Computed values

NiCu3Ag2 (space group P-3m1, #164) was studied in PBEsol, where its conventional cell volume (6 atoms) equals 78.56 Å³ and its volume per atom equals 13.09 Å³. Pt9Al2Ga (space group P-3m1, #164) was studied in PET-OMat-S (machine-learned potential), where its conventional cell volume (12 atoms) equals 181.4 Å³ and its volume per atom equals 15.12 Å³. ZrZnBi (space group I4/mmm, #139) was studied in HSE06, where its conventional cell volume equals 273.4 Å³, its number of formula units Z equals 4 and its volume per atom equals 22.78 Å³. Within PBEsol, In2Ga2As3N (space group Fmm2, #42) is found to have a conventional cell volume (32 atoms) of 694.0 Å³. Within PET-MAD-S 1.6 (machine-learned potential), MoZn3Ga3 (space group R-3m, #166) is found to have a conventional cell volume (hexagonal axes, Z = 3) of 334.6 Å³. Ca16Al24Cr3O60(SeO4) (space group I-4, #82) was studied in r2SCAN, where its conventional cell volume (Z = 2) equals 3199 Å³ and its volume per atom equals 14.81 Å³. Within r2SCAN, Ag4CuAuV2Te8 (space group I-4m2) is found to have a conventional cell volume (Z = 2) of 993.8 Å³. Within r2SCAN, BaEuAg2Se2F2 (space group P4mm) is found to have a conventional cell volume (8 atoms) of 168.9 Å³. Within PBEsol, GaN (space group P42/mnm) is found to have a conventional cell volume (Z = 4) of 95.15 Å³ and a volume per atom of 11.89 Å³. Within SG4, ordered Ag2Te0.5Se1.5S (space group Cm, #8) is found to have a conventional cell volume (20 atoms) of 463.1 Å³. AgAsO3 (space group C2/c, #15) was studied in SevenNet-0 (machine-learned potential), where its conventional cell volume equals 623.1 Å³ and its number of formula units Z equals 8. Within HSE06, In2Ga3Al3As8 (space group P3m1) is found to have a conventional cell volume of 386.7 Å³, a number of formula units Z of 1 and a volume per atom of 24.17 Å³. NiAsO4 (space group I41md, #109) was studied in PBEsol, where its conventional cell volume (24 atoms) equals 222.4 Å³. Sr2LaTaO6 (space group P4/mmm, #123) was studied in PBE, where its conventional cell volume (10 atoms) equals 164.6 Å³. aluminium antimonide (AlSb) (space group P4/mmm, #123) was studied in PBE, where its conventional cell volume equals 45.22 Å³ and its number of formula units Z equals 1. CoCuSn2 (space group P-3m1) was studied in PBEsol, where its conventional cell volume equals 69.05 Å³ and its number of atoms in the cell equals 4.